Calculated properties

Crystal; Space group; Theory; Result
SnPdMg3; Pmma, no. 51; r²SCAN; "Pd 4d projected DOS at the Fermi level (states/eV per Pd atom) 0.083; Sn 5s projected DOS at the Fermi level (states/eV per Sn atom) 0.063; Sn 5p projected DOS at the Fermi level (states/eV per Sn atom) 0.43"
Sn2CoMg2; P21/m, no. 11; r²SCAN; bulk resistivity times mean free path along the axis where the product is largest 29.4 ×10⁻¹⁶ Ω m²